First-principles data

LaPtSi [I4_1md]
functional: MS1
unit cell volume: 263.4 Å³
number of formula units Z: 4

NaBe4VO7 [P6_3mc]
functional: PBE+U
cell volume (26 atoms): 220.5 Å³

AuScO2 [R-3m]
functional: r²SCAN
unit cell volume (hexagonal axes): 165.5 Å³
number of atoms in the cell: 12

NbCuAuZn [P4mm]
functional: r²SCAN
volume of the conventional unit cell (4 atoms): 60.16 Å³

LaNi3PtIn6 [Amm2]
functional: r²SCAN+rVV10
unit cell volume: 419.9 Å³
number of atoms in the cell: 22

SrPb2SnTe3S [Pm]
functional: r²SCAN
cell volume V (8 atoms): 269.9 Å³

ordered Fr3SI0.5Br0.5 [P-6m2]
functional: HSE
cell volume V (10 atoms): 566.5 Å³
volume per atom: 56.65 Å³

LiPd2Cu [Fm-3m]
functional: PET-MAD-S 1.6 (machine-learned potential)
volume of the unit cell (Z = 4): 210.2 Å³

Na3ThPa2Te6 [P-1]
functional: r²SCAN+rVV10
cell volume (Z = 2): 760.6 Å³
volume per atom: 31.69 Å³

TiNbSi [Pnma]
functional: r²SCAN
unit cell volume (Z = 4): 195.5 Å³

Pb5BeS3Se3 [P3m1]
functional: PET-MAD-S 1.6 (machine-learned potential)
volume of the unit cell: 389.7 Å³
number of atoms in the cell: 12
volume per atom: 32.48 Å³

SnPb3CGe3 [P3m1]
functional: HISS+SOC
unit cell volume (8 atoms): 211.9 Å³

ZrGe [Fm-3m]
functional: GGA-PBEsol
remark: doubtful
cell volume: 158.3 Å³
number of atoms in the cell: 8
volume per atom: 19.79 Å³

CaSnP4O12 [C2/c]
functional: r²SCAN
conventional cell volume: 1084 Å³
number of formula units Z: 4

PtAuIn [Imma]
functional: BLYP
unit cell volume (12 atoms): 280.0 Å³
volume per atom: 23.33 Å³

WC-type niobium nitride
functional: TM
volume of the conventional unit cell (2 atoms): 21.64 Å³
volume per atom: 10.82 Å³

MgZrN2 [I4_1/amd]
functional: r²SCAN
volume of the unit cell: 183.0 Å³
number of atoms in the cell: 16

Hf2ZrNbN4 [Pmm2]
functional: GGA-PBE
unit cell volume: 92.61 Å³
number of formula units Z: 1

ordered Ga0.5Al0.5As [P3m1]
functional: PET-MAD-S 1.6 (machine-learned potential)
cell volume V (4 atoms): 91.57 Å³
volume per atom: 22.89 Å³

Sn2PbSSeTe [I4mm]
functional: MACE-MPA-0 (machine-learned potential)
unit cell volume: 355.7 Å³
number of formula units Z: 2

MgHfNiZn [F-43m]
functional: HSE
unit cell volume: 255.1 Å³
number of atoms in the cell: 16
volume per atom: 15.95 Å³

Mg2NbPd3 [P4/mmm]
functional: r²SCAN
cell volume V (6 atoms): 94.41 Å³

CoB [Pnma]
functional: DFT-LDA
volume of the unit cell (8 atoms): 58.90 Å³

LaZrNi4Ga2 [P-6m2]
functional: MACE-MPA-0 (machine-learned potential)
unit cell volume: 130.2 Å³
number of formula units Z: 1